monoclinic CaP4O11 (space group P21/c) was studied in DFT (r2SCAN), where its C_v(50 K) equals 46 J/(mol K), its C_v(100 K) equals 104 J/(mol K), its C_v(200 K) equals 192 J/(mol K), its C_v(298 K) equals 248 J/(mol K), its C_v(600 K) equals 334 J/(mol K) and its C_v(1000 K) equals 371 J/(mol K).
Within r2SCAN+rVV10, orthorhombic tantalum(IV) telluride (TaTe2) (space group Fmm2) is found to have a ΔE_hull of 29 meV per atom, a DOS(E_F) of 0.12 per eV per atom, an unrenormalised electronic heat capacity coefficient of 0.87 mJ/(mol K²), a density of 8.62 g/cc and an energy of formation including the spin-orbit interaction of -0.396 eV/atom. In experiments on TaTe2 (phase not stated), the density is 9.4 g/cm³ (monoclinic).
orthorhombic SrCu3Ga (space group Imma) was studied in DFT (r2SCAN), where its ΔE_hull equals 68 meV per atom, its cohesive energy equals 3.42 eV/atom, its DOS(E_F) equals 0.42 per eV per atom, its unrenormalised electronic heat capacity coefficient equals 4.95 mJ/(mol K²) and its density equals 6.11 g/cc.
monoclinic PdAg6Au5 (space group C2/m) was studied in DFT (r2SCAN), where its ΔE_hull equals 17 meV per atom, its cohesive energy equals 3.28 eV/atom, its DOS(E_F) equals 0.26 per eV per atom, its unrenormalised electronic heat capacity coefficient equals 7.4 mJ/(mol K²), its density equals 14.05 g/cc and its energy of formation including the spin-orbit interaction equals -0.079 eV/atom.